First-principles data

| Compound | Theory | Remark | Hole barrier [eV] |
|---|---|---|---|
| B₀.₂Al₀.₈N on top of GaN | r2SCAN with hybrid band edges | a learned potential made the glass | -0.198 |
| NbV/HfO₂ stack | r2SCAN with HSE06 band edges | a learned potential made the glass; doubtful | 4.18 |